Task: estimate the DFT (r2SCAN) result for PbPd5RhMg5 in I-4m2.
Answer: heat of formation -0.60 eV atom⁻¹

Task: estimate the DFT (r2SCAN) result for AuAg3La2 in Pmm2.
Answer: average Bader volume of La 23.1 Å^3, average Bader volume of Ag 24.7 Å^3 and average Bader volume of Au 27.4 Å^3

Task: estimate the DFT (r2SCAN) result for Ti3Ta2NbGe4 in Amm2 (+1% biaxial strain in the (001) plane).
Answer: longest center-to-vertex distance in the Nb coordination polyhedron 2.747 Å and (001) out-of-plane strain -0.665 %

Task: estimate the r2SCAN + SOC result for Sn2O(CN2) in Pccn.
Answer: spin-splitting energy ΔE (VB) 0.00 meV, spin-splitting parameter α of the valence band 0.00 eV Å, CB spin splitting 0.00 meV and spin-splitting coefficient α_CB 0.00 eV Å

Task: estimate the hybrid DFT (HSE06) result for Cr15NiO24 in R3.
Answer: calculated bandgap E_g for a single spin orientation 4.54 eV

Q: What does r2SCAN+rVV10 give for Zr-ended Zr2SnC(0001) covered by Tl(0001)?
A: The work of interfacial separation per unit area is 2.65 J/m^2, the work of adhesion W_ad (at most 2γ_metal) is 0.94 J/m^2, the equilibrium wetting angle θ_eq is 0 ° and the metal–substrate distance is 2.52 Å.

Task: estimate the hybrid DFT (HSE06) result for Sr3Cr2O8 in P-1.
Answer: calculated smallest direct band-gap energy E_g,dir 2.30 eV

Task: estimate the r2SCAN+rVV10 result for C8H8N2O in P-1.
Answer: heat of formation -0.15 eV atom⁻¹

Q: What does r2SCAN+rVV10 give for MgAg(110) (Pm-3m) on top of BaTiO3(110) (P4mm)?
A: The d_min (film–substrate) is 1.96 Å and the interface dipole is 0.513 eV.

Task: estimate the hybrid DFT (HSE06) result for a niobium self-interstitial in NbInO4 in P2/c.
Answer: 0–0 transition energy for hole capture starting from charge state +4 2.67 eV, E_rel (h⁺ capture at q = +4) 1.27 eV, average vibrational quantum for hole capture by a center of charge +4 65 meV, lower-bound estimate of the Huang–Rhys parameter S for hole trapping in charge state +4 19.6, classical barrier height E_b for nonradiative h⁺ capture at q = +4 0.39 eV and PL peak position for radiative hole capture by the +4 charge state 1.40 eV

Task: estimate the DFT (r2SCAN) result for AuCu2Pt5Y2 in P4/mbm.
Answer: Y 4d orbital occupancy per atom 2.1, barycentre of the filled part of the Y 4d band referenced to the Fermi energy -3.47 eV, Pt 5d orbital occupancy per atom 9.1, barycentre of the filled part of the Pt 5d band referenced to the Fermi energy -3.21 eV, Cu 3d orbital occupancy per atom 9.7 and barycentre of the filled part of the Cu 3d band referenced to the Fermi energy -3.24 eV

Q: What does DFT (r2SCAN) give for an excess electron self-trapped as a small polaron in BiAgSCl2 in Cmcm (remark: no self-trapped carrier was found)?
A: The self-trapping energy E_ST is 0.00 eV.

Q: What does DFT (r2SCAN) give for lithium niobite (NbLiO2)?
A: The electronic contribution to the dielectric constant is 8.26, the ionic contribution to the dielectric constant is 6.53, the refractive index is 2.87, the double refraction is 1.345, the below-bandgap Fresnel reflectance is 0.234 and the α_e is 6.43 Å³ per formula unit.

Q: What does DFT (r2SCAN) give for ordered Cs0.5Li0.5YO2 in Cmcm?
A: The energy separation ΔE to the next valence band is 0.00 eV.

Task: estimate the hybrid DFT (HSE06) result for Yb2Cu(BO3)2 in C2/m.
Answer: calculated smallest direct band-gap energy E_g,dir 0.31 eV

Task: estimate the r2SCAN+U result for CaZnCoF6 in P-31c.
Answer: average Bader volume of Ca 12.0 Å^3, average Bader volume of Zn 8.5 Å^3, average Bader volume of Co 9.1 Å^3 and average Bader volume of F 14.6 Å^3